Formula; Space group; Case; Theory; Result
perovskite SrHfS3; Pnma; Hf vacancy; DFT-HSE06; "(+4/+2) defect level above the top of the valence band 0.56 eV; (+4/+2) defect level below the bottom of the conduction band 1.77 eV; (+2/0) defect level above the top of the valence band 0.85 eV; (+2/0) defect level below the bottom of the conduction band 1.48 eV; (0/-4) defect level above the top of the valence band 1.36 eV; (0/-4) defect level below the bottom of the conduction band 0.96 eV"
K3InP2; Ibam; -; r²SCAN+rVV10; "mh* along c 2.0 m₀; a-axis hole mass mh,a 2.2 m₀; b-axis hole effective mass 8.9 m₀"